Calculations on the dilute limit of Y doping in HfTi2N4 (space group Cmcm) with r²SCAN yield an E_sol(Y) of -2.89 eV, an enthalpy of solution of Y at saturation of 1.34 eV and a relaxation volume of the Y solute of 5.0 Å3.